DFT results

## ordered Sr2.5Ca0.5Ag2In (C2/m, No. 12)
HSE06 results
density of states N(E) averaged over approximately E_F ± 0.4 eV: 0.519 states/eV per atom

## Fe2HfSb (iron hafnium antimonide) (P63/mmc, No. 194)
r²SCAN results
calculated energy band gap: 0.00 eV

## Bi2CuIrO8 (bismuth copper iridium oxide) (Cmmm, No. 65)
r²SCAN results
magnetic moment: 0.18 μ_B/atom

## Co-Rh-Pt compound CoRh4Pt (P4/mmm, No. 123)
r²SCAN results
calculated band gap in the presence of spin-orbit coupling: 0.00 eV

## Ba2SrO3 (barium strontium oxide) (Immm, No. 71), Sr-site Dy
HSE06 results
remark: further charges may be stable; 4f levels left out
(+/0) thermodynamic transition level above the valence band edge: 3.54 eV
(+/0) thermodynamic transition level below the conduction band edge: 0.00 eV

## Ni-W-Cu compound Ni2WCu (P4/mmm, No. 123)
r²SCAN results
single-crystal elastic constant C13: 193.6 GPa
single-crystal elastic constant C33: 243.8 GPa
single-crystal elastic constant C44: 146.7 GPa
Poisson's ratio from the Hill-averaged bulk and shear moduli: 0.323
longitudinal wave velocity of the polycrystalline aggregate: 5.246 km s⁻¹
polycrystalline shear wave velocity: 2.683 km s⁻¹

## RbPdAsS4 (I4/mcm)
r²SCAN+rVV10 shifted to the HSE06 gap results
n(E ⊥ c) at 589 nm: 2.08
real part of the refractive index for E ∥ c at 589 nm: 2.62

## NaCdAuTe2 (sodium cadmium gold telluride) (Pccm, No. 49)
r²SCAN+rVV10 results
calculated minimum vertical band gap in the presence of SOC: 1.44 eV

## Ni15Al4Sb (nickel aluminum antimonide) (P4/mmm, No. 123)
r²SCAN results
K_0: 199 GPa

## BaLaIrO6 (P312)
r²SCAN results
magnetization: 0.15 T
P(E_F): 100 %

## ScSnF7 (P21/c)
r²SCAN results
1D u_rms(Sc) at 0 K: 0.041 Å
1D u_rms(Sn) at 0 K: 0.032 Å
1D u_rms(F) at 0 K: 0.064 Å

## CuMoTeO6 (P-421m, No. 113)
r²SCAN + SOC results
spin-only magnetisation: 0.10 T

## BaH2SiP4O14 (P-1), holes
r²SCAN + SOC results
remark: The holes are so heavy that they may hop rather than move in bands, which the calculation assumes
absolute Seebeck coefficient S(T = 900 K) at doping level N = 1e+18 cm⁻³: 835 μV K⁻¹
absolute Seebeck coefficient S(T = 900 K) at doping level N = 1e+19 cm⁻³: 636 μV K⁻¹
absolute Seebeck coefficient S(T = 900 K) at doping level N = 1e+20 cm⁻³: 438 μV K⁻¹
absolute Seebeck coefficient S(T = 900 K) at doping level N = 1e+21 cm⁻³: 239 μV K⁻¹

## Na2LiNb3O6 (sodium lithium niobium oxide) (Cm, No. 8)
r²SCAN results
average ε_∞: 7.784
n_avg (long-wavelength limit, mean over directions): 2.790

## InGaZnO4 (P2/m), Sn on Ga's site next to interstitial F, an ordered alloy
HSE06 results
remark: F_i can rearrange into a lower defect
E_b for Fermi level at the valence band maximum (positive if bound): 0.12 eV
E_b for Fermi level in the middle of the gap (positive if bound): 0.88 eV
E_b for Fermi level at the conduction band minimum (positive if bound): 0.88 eV
E_b for neutral pair from neutral constituents (positive if bound): 2.96 eV

## Pd-Bi compound Pd13Bi3 (Amm2, No. 38)
r²SCAN results
4d-projected electron count per Pd site in the occupied bands: 9.4
centroid of the occupied Pd 4d PDOS (E_F = 0): -2.55 eV
6s-projected electron count per Bi site in the occupied bands: 1.7
centroid of the occupied Bi 6s PDOS (E_F = 0): -11.37 eV
6p-projected electron count per Bi site in the occupied bands: 2.9
centroid of the occupied Bi 6p PDOS (E_F = 0): -4.49 eV